hexagonal VRbF3 [P63/mmc] | DFT-HSE06 | magnetic moment: 0.00 μB/formula unit
hexagonal Sn4Zr3Er2 [P63/mcm] | DFT-r2SCAN (remark: 4f moments left out) | magnetic moment: 0.00 μB/formula unit
tetragonal Ta3ZrC4 [I4/mmm] | DFT-r2SCAN | magnetic moment: 0.00 μB/formula unit
tetragonal AuRbS2 [P4/mbm] | r2SCAN+rVV10 | magnetic moment: 0.00 μB/formula unit